Simulation summary

| Compound | Symmetry | System | measured | Functional | Remark | Result |
|---|---|---|---|---|---|---|
| double perovskite La2ZnIrO6 | - | (010) surface, 11.5-Å-thick slab | - | PET-OMat-S (machine-learned potential) | - | surface formation energy 1.10 J m-2 |
| orthorhombic Gd7Ni2Te2 | Imm2, orthorhombic | - | - | Boltzmann equation in r2SCAN | without scattering by electrons or spins; metallic, and in good metals electrons carry most of the heat; the lattice part leaves out scattering by electrons, so may be too high | κph anisotropy ratio (max/min, 300 K, r2SCAN-BTE) 1.47; lowest principal lattice thermal conductivity at 300 K from the phonon Boltzmann equation with r2SCAN force constants 1.30 W/m·K; average lattice thermal conductivity at 300 K (r2SCAN) 1.5 W/m·K |
| orthorhombic NaBeB3O6 | Pna21, orthorhombic | - | - | r2SCAN meta-GGA | - | bulk elastic modulus 29 GPa |
| cubic Sr2MoCdO6 | Fm-3m, cubic | - | - | r2SCAN+D3(BJ) | - | CBM effective mass 2.11 m0 |
| tetragonal MgYSn2 | P4/mmm, tetragonal | - | - | HSE06 hybrid DFT | - | minimum optical phonon frequency ω_min at the Γ point (imaginary modes negative) 85.07 1/cm |
| tetragonal LuOsSi3 | I4mm, tetragonal | lattice fixed to that of LaOsSi3 | - | GGA-PBEsol | - | minimum optical phonon frequency ω_min at the Γ point (imaginary modes negative) 72.26 1/cm |
| tetragonal Cu3Sc | I4/mmm, tetragonal | - | - | r2SCAN+SOC | - | DOS within ~0.2 eV of EF 0.407 states/eV per atom; average Fermi velocity 5.420 10⁵ m/s |
| ScHf3C2Se2 | P3m1 | - | - | r2SCAN meta-GGA | - | stiffness matrix element C11 304 GPa; stiffness matrix element C12 77.1 GPa; stiffness matrix element C13 83.6 GPa; stiffness matrix element C33 310 GPa; stiffness matrix element C44 122 GPa; stiffness matrix element C14 2.3 GPa |
| SrV(AsO4)2 | C2/m | - | - | r2SCAN+U | - | CBM effective mass 8.30 m0 |
| orthorhombic Cu3TaTe2Se2 | Cmm2, orthorhombic | - | - | r2SCAN and r2SCAN+rVV10 | - | static relative permittivity 8.1 |
| tetragonal Rh3AgZn4 | P4/mmm, tetragonal | - | - | r2SCAN meta-GGA | - | real part of the relative permittivity at 633 nm -4.9; dielectric loss factor ε″ at 633 nm wavelength 18 |
| monoclinic strontium manganese pyrophosphate (SrMnP2O7) | P21/c, monoclinic | - | - | r2SCAN+U | - | volume 13.2 A^3/atom |
| monoclinic calcium metavanadate (CaV2O6) | C2/m, monoclinic | - | - | HSEsol | - | calculated direct band gap 4.70 eV; mass density 3.04 g/cm3; decomposition energy (negative if stable) -24 meV per atom |
| monoclinic NbVO4 | C2/m, monoclinic | - | - | r2SCAN+U | - | CBM effective mass 6.80 m0 |
| La2O2Te(101) [I4/mmm]/Bi2Se3(0001) [R-3m] | - | - | - | r2SCAN+rVV10 | - | ideal work of separation (W_sep) 0.45 J m-2; shortest interatomic distance across the interface 3.23 Å |
| tetragonal Ti5MnRh4 | P4/mmm, tetragonal | - | - | r2SCAN meta-GGA | - | minimum Ti–Mn interatomic distance 2.55 Å; minimum Ti–Rh interatomic distance 2.62 Å |
| CdMoTeO6 | P-421m | - | band gap 3.59 eV (tetragonal) | vdW-DF-cx | - | calculated direct band gap 3.16 eV |
| CaInN | P63mc | - | - | r2SCAN+rVV10 | - | enthalpy of formation -0.66 eV/atom |
| tavorite lithium nickel fluorosulfate | - | - | - | r2SCAN+U | - | u_rms(F) along a at 298 K 0.103 Å; rms displacement of F along the b axis at 298 K 0.100 Å; square root of the c-axis mean-square displacement (MSD) of F at 298 K 0.088 Å |
| orthorhombic Ni6In2Sn3Sb | Pmm2, orthorhombic | - | - | DFT-LDA | - | DOS within ~0.4 eV of EF 0.554 states/eV per atom |
| tetragonal CrPt4 | I4/m, tetragonal | - | - | MACE-MPA-0 (machine-learned potential) | not the ground state | minimum optical phonon frequency ω_min at the Γ point (imaginary modes negative) 83.33 1/cm |
| rhombohedral Sr3EuRhO6 | R-3c, rhombohedral | temp. 600 K | - | r2SCAN meta-GGA | - | intragranular κ_lat along the a axis (grain size 100 nm) 1.7 W/m·K; single-grain lattice thermal conductivity κl (b axis, 100 nm grain) 1.7 W/m·K; c-axis lattice thermal conductivity of a single 100 nm grain 2.6 W/m·K |
| Yb2Sn | P63/mmc | - | - | r2SCAN meta-GGA | - | imaginary part of the interband dielectric function at 0.5 eV 40; imaginary part of the interband dielectric function at 0.75 eV 36; imaginary part of the interband dielectric function at 1 eV 23; imaginary part of the interband dielectric function at 1.25 eV 19; imaginary part of the interband dielectric function at 1.5 eV 16; imaginary part of the interband dielectric function at 2 eV 19 |
| TiW2O8 | P-3m1 | - | - | rVV10 | doubtful: the cell is unstable against strain in DFT | second-order elastic constant C11 32.33 GPa; second-order elastic constant C12 175.4 GPa; second-order elastic constant C13 28.78 GPa; second-order elastic constant C33 24.79 GPa; second-order elastic constant C44 -51.54 GPa |
| orthorhombic BaPtBi3 | Pmn21, orthorhombic | - | - | r2SCAN+rVV10 | - | average net Bader charge per Ba atom 1.27 e; average net Bader charge per Pt atom -1.00 e; average net Bader charge per Bi atom -0.09 e |
| orthorhombic BaMnO2Se | Cmcm, orthorhombic | temp. 600 K | - | r2SCAN meta-GGA | - | lattice thermal conductivity along the a axis 2.9 W/m·K; κ_lat (b axis) 1.1 W/m·K; c-axis phonon thermal conductivity kph 8.2 W/m·K |
| cubic TiTa2W | Fm-3m, cubic | - | - | r2SCAN meta-GGA | - | unscreened free-electron (Drude) plasma energy 5.77 eV; lowest plasmon energy 14.51 eV; plasmonic quality factor −ε1/ε2 at 633 nm 0.10; opaque-surface solar absorptance α_sol 36 %; T_vis of a 10 nm film 34 %; mean imaginary dielectric constant ε₂ due to interband transitions at wavelengths of 800 to 2500 nm 36 |
| rhombohedral La2Rh3Ga | R-3m, rhombohedral | - | - | r2SCAN meta-GGA | - | average net Bader charge per La atom 1.30 e; average net Bader charge per Rh atom -0.90 e; average net Bader charge per Ga atom 0.10 e |
| ScSi2 | Cmcm | - | - | r2SCAN meta-GGA | - | G 74 GPa; E 175 GPa |
| RbPb2PuCl8 | P-1 | - | - | r2SCAN+U | - | magnetic moment at the Pu site 4.72 μB |
| ErHBrCl | P-3m1 | - | - | r2SCAN+rVV10 | 4f levels left out | calculated direct band gap 4.43 eV |
| tetragonal Ba3GeO | I4/mcm, tetragonal | - | - | r2SCAN+rVV10 | - | average net Bader charge per Ba atom 1.21 e; average net Bader charge per Ge atom -2.14 e; average net Bader charge per O atom -1.49 e |